Calculated properties

When LaPdPO (space group P4/nmm, No. 129) is calculated with HSE06, the calculated band-gap energy is 0.00 eV.